Computed values

| crystal | space group | functional | remark | net moment m per formula unit [Bohr magnetons] |
|---|---|---|---|---|
| KTi13Ta3C11O8 | No. 156 | DFT-r2SCAN | - | 0.00 |
| lithium barium titanium hydride (LiBaTiH6) | No. 216 | DFT-PBE | another spin order may be lower | 1.00 |
| sulvanite-type Cu3NbS4 | No. 215 | DFT-PBE | - | 0.00 |
| Nb2SeS2 | No. 14 | r²SCAN+rVV10 | - | 0.00 |
| RhIrO4 | Cmmm | DFT-r2SCAN | - | 0.00 |
| CaMg30CoO32 | P4/mmm | r²SCAN+U | - | 3.00 |
| AgNi2PdO4 | C2/m | DFT-r2SCAN | - | 0.00 |
| CaSn(CO3)2 | No. 148 | DFT-r2SCAN | - | 0.00 |
| intermetallic MnAu2Ag6 | No. 2 | DFT-r2SCAN | another spin order may be lower | 4.45 |
| cadmium manganese titanium oxide (CdMnTi2O6) | No. 146 | DFT-PBE | another spin order may be lower | 5.0 |
| Ga2AlGe3As3O18 | No. 150 | r²SCAN+rVV10 | - | 0.00 |
| sodium selenide (Na2Se2) | No. 194 | r²SCAN+rVV10 | - | 0.00 |
| magnesium neptunium oxide (MgNpO4) | No. 65 | DFT-r2SCAN | - | 0.00 |
| Ca2FeO2F2 | No. 139 | DFT-PBEsol | another spin order may be lower | 2.65 |
| scandium iron oxide (ScFe7O12) | No. 8 | PBE+U | another spin order may be lower | 5.0 |
| Re2Sn2S7Se | No. 156 | TM | another spin order may be lower | 1.76 |
| CaSiN2 | Cmce | DFT-r2SCAN | - | 0.00 |
| potassium chromium hydride (KCrH3) | No. 221 | LDA (VWN) | - | 3.99 |
| inverse Heusler Fe2CoAl | - | DFT-r2SCAN | - | 6.2 |
| NaSn2O3(OH)3 | Cm | r²SCAN+rVV10 | - | 0.00 |
| barium nickel oxide (BaNiO2) | No. 43 | r²SCAN+U | - | 0.00 |
| intermetallic ScMn4Ga4Al4 | No. 139 | DFT-r2SCAN | - | 10.25 |
| yttrium manganese aluminum silicide (Y3MnAl3Si2) | No. 189 | PBEsol+SOC | not the ground state | 1.83 |
| magnesium zirconium nitride (MgZrN2) | No. 141 | DFT-r2SCAN | - | 0.00 |
| DyNi4B4 | P42/n | DFT-PBE | 4f moments left out | 0.00 |
| erbium nickel silicide (ErNiSi2) | No. 63 | DFT-r2SCAN | 4f moments left out | 0.00 |
| TeSe2 | No. 5 | r²SCAN+rVV10 | - | 0.00 |
| intermetallic PrNi5 | No. 191 | DFT-r2SCAN | 4f moments left out | 1.85 |
| cesium niobium oxide (CsNbO3) | No. 99 | DFT-HSE06 | - | 0.00 |
| K2NiF4-type Sr2RuO4 | - | r²SCANh | in its own antiferromagnetic order | 0.00 |
| Al2Si5As2 | No. 156 | DFT-r2SCAN | - | 0.00 |
| Sc8ThSi2S9 | No. 12 | DFT-r2SCAN | - | 0.00 |